Within PBEsol, PdFe [C2/m, #12] is found to have a net moment per formula unit of 3.19 μB.
Within r2SCAN+rVV10, MgPt2Ge [Cmcm, #63] is found to have a net moment per formula unit of 0.00 μB.
Sr2CrRuO6 [I4/m] was studied in r2SCAN, where its net moment per formula unit equals 0.00 μB.
Within PBEsol, UV2O6 [P-31m, #162] is found to have a net moment per formula unit of 4.00 μB.
LaNiN [P42/mmc] was studied in r2SCAN, where its net moment per formula unit equals 0.00 μB.
Within r2SCAN+rVV10, Ba2Eu2Bi2O [I4/mmm, #139] is found to have a net moment per formula unit of 13.98 μB.
Cs2La4Y2Ge5Se7 [P1, #1] was studied in r2SCAN, where its net moment per formula unit equals 0.00 μB.
Within r2SCAN+rVV10, Y2Cu3As4 [I4/mmm] is found to have a net moment per formula unit of 0.00 μB.
Within r2SCAN, ScIn2Sn2 [Cmmm, #65] is found to have a net moment per formula unit of 0.00 μB.
SrHgIn [P63/mmc, #194] was studied in r2SCAN, where its net moment per formula unit equals 0.00 μB.
Within r2SCAN, PrCuS2 [P21/c, #14] (remark: 4f moments left out) is found to have a net moment per formula unit of 0.00 μB.
Within PBEsol, TiBi2FeO6 [R3, #146] (remark: another spin order may be lower) is found to have a net moment per formula unit of 4.0 μB.